Crystal	Symmetry	Theory	Result	expt.
In6SnBi2	C2/m	r²SCAN+rVV10	energy above hull 50 meV/atom; cohesive energy 2.68 eV/atom; states at Fermi level 0.44 per eV per atom; unenhanced Sommerfeld coefficient 9.45 mJ/(mol K²); density 8.00 g/cm³; formation energy with spin-orbit coupling 0.030 eV/atom	-
Fe3Ni12Ge	P4/mmm	r2SCAN	energy above hull 8 meV/atom; cohesive energy 4.76 eV/atom; states at Fermi level 0.59 per eV per atom; unenhanced Sommerfeld coefficient 22.2 mJ/(mol K²); density 8.98 g/cm³	-
Zr2Ru	I4/mmm	r2SCAN	energy above hull 41 meV/atom; cohesive energy 6.33 eV/atom; states at Fermi level 0.91 per eV per atom; unenhanced Sommerfeld coefficient 6.42 mJ/(mol K²); density 8.23 g/cm³	-
Cs4AgSb2Cl12	R-3m	r²SCAN+rVV10	energy above hull 0.0 meV/atom; cohesive energy 3.11 eV/atom; states at Fermi level 0.24 per eV per atom; unenhanced Sommerfeld coefficient 10.6 mJ/(mol K²); density 3.78 g/cm³; formation energy with spin-orbit coupling -1.648 eV/atom	-
NaCe2Se4	I-42d	r2SCAN	energy above hull 46 meV/atom; cohesive energy 4.64 eV/atom; states at Fermi level 0.48 per eV per atom; unenhanced Sommerfeld coefficient 7.98 mJ/(mol K²); density 5.88 g/cm³	-
SmB2C2	P4/mbm	r2SCAN	energy above hull 0.0 meV/atom; states at Fermi level 0.18 per eV per atom; unenhanced Sommerfeld coefficient 2.15 mJ/(mol K²); density 6.08 g/cm³	-
YMg5Ir2	Immm	r2SCAN	energy above hull 68 meV/atom; cohesive energy 3.75 eV/atom; states at Fermi level 0.37 per eV per atom; unenhanced Sommerfeld coefficient 6.88 mJ/(mol K²); density 6.05 g/cm³; formation energy with spin-orbit coupling -0.369 eV/atom	-
Pd3AuP8	R-3	r2SCAN	energy above hull 93 meV/atom; cohesive energy 3.88 eV/atom; states at Fermi level 0.43 per eV per atom; unenhanced Sommerfeld coefficient 12.1 mJ/(mol K²); density 6.51 g/cm³; formation energy with spin-orbit coupling -0.324 eV/atom	-
Pt2ZnAl2	P4/mbm	r2SCAN	energy above hull 113 meV/atom; cohesive energy 4.81 eV/atom; states at Fermi level 0.23 per eV per atom; unenhanced Sommerfeld coefficient 2.75 mJ/(mol K²); density 11.08 g/cm³; formation energy with spin-orbit coupling -0.785 eV/atom	-
Sr2AgSn6	Amm2	r2SCAN	energy above hull 55 meV/atom; cohesive energy 3.24 eV/atom; states at Fermi level 0.37 per eV per atom; unenhanced Sommerfeld coefficient 7.83 mJ/(mol K²); density 6.24 g/cm³; formation energy with spin-orbit coupling -0.354 eV/atom	-
Y4CoAu3	P4/mmm	r2SCAN	energy above hull 46 meV/atom; cohesive energy 4.65 eV/atom; states at Fermi level 0.55 per eV per atom; unenhanced Sommerfeld coefficient 10.32 mJ/(mol K²); density 9.38 g/cm³; formation energy with spin-orbit coupling -0.734 eV/atom	-
TiMnPt2Ga2	P-3m1	r2SCAN	energy above hull 18 meV/atom; cohesive energy 4.92 eV/atom; states at Fermi level 0.40 per eV per atom; unenhanced Sommerfeld coefficient 5.58 mJ/(mol K²); density 11.59 g/cm³; formation energy with spin-orbit coupling -0.751 eV/atom	-
SrFeGe	P4/nmm	r²SCAN+rVV10	energy above hull 168 meV/atom; cohesive energy 3.97 eV/atom; states at Fermi level 0.05 per eV per atom; unenhanced Sommerfeld coefficient 0.39 mJ/(mol K²); density 5.35 g/cm³	-
Ir3Si2	P-3m1	r2SCAN	energy above hull 0.0 meV/atom; cohesive energy 6.82 eV/atom; states at Fermi level 0.20 per eV per atom; unenhanced Sommerfeld coefficient 2.30 mJ/(mol K²); density 14.89 g/cm³; formation energy with spin-orbit coupling -0.647 eV/atom	Ir3Si2 (hexagonal, P63/mmc): density 15.22 g/cm³
FeNi2InN	P4/mmm	r2SCAN	energy above hull 49 meV/atom; cohesive energy 4.35 eV/atom; states at Fermi level 0.20 per eV per atom; unenhanced Sommerfeld coefficient 2.40 mJ/(mol K²); density 8.70 g/cm³	-
NiAuSe2	P63/mmc	r2SCAN	energy above hull 20 meV/atom; cohesive energy 3.52 eV/atom; states at Fermi level 0.30 per eV per atom; unenhanced Sommerfeld coefficient 2.80 mJ/(mol K²); density 8.40 g/cm³; formation energy with spin-orbit coupling -0.228 eV/atom	-